First-principles data

In experiments on Cs2ZrCl6 (Fm-3m), the density is 3.33 g/cm³ (cubic). We ran r²SCAN on Cs2ZrCl6 (Fm-3m) and found that its ρ$_{calc}$ is 3.26 g/cc, its energy relative to competing phases is -162 meV atom⁻¹ and its cohesive energy is 3.98 eV/atom. When Y$_2$HgH$_2$ (I4/mmm, tetragonal) is calculated with r²SCAN, the ρ$_{calc}$ is 7.44 g/cc, the energy relative to competing phases is -34 meV atom⁻¹, the cohesive energy is 3.42 eV/atom and the electronic DOS g(E$_F$) is 0.29 per eV per atom.